* Bi3SbTe6 in Pm, No. 6: r²SCAN+rVV10 net magnetic moment 0.00 μB/formula unit
* PbTi3O7 in P21/m: r²SCANh net magnetic moment 0.00 μB/formula unit
* NiLu3Gd3Ca4Ba3Te12 in R3, No. 146: r²SCAN (remark: the magnetic order is undecided) net magnetic moment 7.00 μB/formula unit
* monoclinic silicon monoarsenide in C2/m, No. 12: r²SCAN+rVV10 net magnetic moment 0.00 μB/formula unit
* tantalum nickel oxide Ta3NiO8 in Cm, No. 8: PBEsol (remark: another spin order may be lower) net magnetic moment 1.78 μB/formula unit
* lithium copper oxide LiCuO2 in P4_12_12, No. 92: r²SCAN+rVV10 net magnetic moment 0.00 μB/formula unit
* scandium nickel antimonide ScNi4Sb in F-43m, No. 216: r²SCAN net magnetic moment 0.00 μB/formula unit
* lanthanum niobium oxide LaNb2O6 in Pmma, No. 51: r²SCAN (remark: the magnetic order is undecided) net magnetic moment 0.5 μB/formula unit
* TiCr3CuTe8 in R3m: AM05 (remark: another spin order may be lower) net magnetic moment 7.99 μB/formula unit
* Ga2GeTe in I-42d: r²SCAN+rVV10 net magnetic moment 0.00 μB/formula unit
* magnesium zinc sulfide MgZnS2 in Pna2_1, No. 33: PBE net magnetic moment 0.00 μB/formula unit
* Mn3Si (trimanganese silicide) in Fm-3m, No. 225: MN15-L net magnetic moment 8.71 μB/formula unit
* intermetallic Y2ZnAl3 in Fmmm, No. 69: r²SCAN net magnetic moment 0.00 μB/formula unit
* intermetallic LiIr2Sn in Fm-3m, No. 225: r²SCAN net magnetic moment 0.00 μB/formula unit
* iridium gold fluoride IrAuF6 in R-3, No. 148: LDA net magnetic moment 0.00 μB/formula unit
* rubidium nickel arsenide RbNi4As2 in R-3m, No. 166: r²SCAN net magnetic moment 0.00 μB/formula unit
* indium hafnium sulfide In2HfS3 in P2_1/m, No. 11: HSE06 net magnetic moment 0.00 μB/formula unit
* Mn2FeAl3 in P4/mmm: v2-sregTM net magnetic moment 4.28 μB/formula unit
* Sc8RhTi31N40 in P4/m: r²SCAN net magnetic moment 0.00 μB/formula unit
* magnesium niobium vanadium nitride Mg2Nb3VN6 in P6_3/mcm, No. 193: r²SCAN (remark: the magnetic order is undecided) net magnetic moment 0.00 μB/formula unit
* Cu2CSe3 in C2, No. 5: r²SCAN+rVV10 net magnetic moment 0.00 μB/formula unit
* palladium cobalt boride PdCo2B in Cmcm, No. 63: PBEsol (remark: another spin order may be lower) net magnetic moment 2.28 μB/formula unit
* MgBeSi2N4 in Pc: r²SCAN net magnetic moment 0.00 μB/formula unit
* lithium thallium yttrium fluoride LiTl2YF6 in Fm-3m, No. 225: HSE06 net magnetic moment 0.00 μB/formula unit